* MgAu5 [P-62m]: r2SCAN phonon-limited resistivity at room temperature along the most conductive direction (r2SCAN) 5.60 μΩ cm, resistivity anisotropy ρ_max/ρ_min (r2SCAN) 1.25, electrical resistivity due to phonon scattering at 77 K, calculated with Ziman's formula and the r2SCAN functional 1.42 μΩ cm, phonon-limited temperature coefficient of resistivity α (r2SCAN, 300 K) 0.34 % per K, Drude transport lifetime τtr at room temperature 13.0 fs, plasma energy ħω_p (r2SCAN) 7.61 eV
* Cd₂HgF₆ [I4/mmm]: r2SCAN bulk modulus B 110 GPa
* Ga₄Ca [I4/mmm]: r2SCAN, from the optical spectrum free-carrier plasma energy 5.07 eV
* InBNSb [R3m]: MACE-MPA-0 (machine-learned potential) stiffness matrix element C44 17.44 GPa, νH 0.340, longitudinal acoustic velocity (polycrystalline average) 3.891 km/s, transverse sound velocity vt of the polycrystalline aggregate 1.917 km/s, elastic-constant Debye temperature TD 244.2 K
* MoW₂RuC₄ [Pmm2]: r2SCAN cell volume per atom 10.2 Å3/atom
* BeRbSb [P6₃/mmc]: r2SCAN calculated E_gap 0.92 eV
* CoZr2S4 [Cm]: r2SCAN net magnetization 0.14 μB/atom
* Fe2CoAl [F-43m]: r2SCAN maximum on-site magnetic moment 2.77 Bohr magnetons, magnetization 1.54 T, magnitude of the spin polarisation of the Fermi-level density of states 56 %, min(E_non-FM) − EFM 102 meV per magnetic atom